[r2SCAN meta-GGA] La-Co-Ni compound LaCoNi2 [R3m]: computed E_gap = 0.00 eV
[r2SCAN meta-GGA] strontium magnesium copper phosphide (Sr3Mg2Cu2P4) [P-3m1]: m_h* (ab plane) = 0.23 m₀, effective hole mass along the crystallographic c axis = 38 m₀
[HSE06 hybrid DFT] tin lead silicide (Sn2PbSi) [P3m1]: formation energy per atom = 0.22 eV atom⁻¹
[r2SCAN meta-GGA] Sc-Mg-Ir-Ga compound ScMgIr2Ga2 [P-3m1]: volume = 15.8 Å³/atom
[HSE06 hybrid DFT] Rb5SbO4F2 [Amm2]: computed direct band gap = 4.62 eV, computed E_gap with SO coupling = 4.62 eV, computed lowest direct energy gap with spin–orbit effects = 4.62 eV
[r2SCAN meta-GGA] Ti4GeSbN2 [P-6m2]: unscreened Drude plasma frequency ħω_p = 4.76 eV, smallest eigenvalue of the unscreened plasma frequency tensor = 3.12 eV, lowest plasmon energy ħω_pl = 16.60 eV, −ε_1/ε_2 at 633 nm = 0.05, solar absorptance of an opaque sample = 40 %, fraction of daylight transmitted by a 10-nm-thick film = 23 %
[r2SCAN meta-GGA] Mg-Zn-Ga compound Mg2ZnGa [P4/mmm]: average Bader volume of Mg = 6.6 Å³, average Bader volume of Zn = 27.4 Å³, average Bader volume of Ga = 30.9 Å³
[r2SCAN meta-GGA] potassium chromium oxide (K2CrO4) [Pnma], (0 0 1)-oriented surface, treated as non-magnetic: specific surface energy = 0.26 J m⁻²